DFT results

[r2SCAN, by a search for non-collinear orders] Na3FeSc2Ir2O9 (R3m): total magnetic moment allowing for noncollinear order = 0.00 μB per formula unit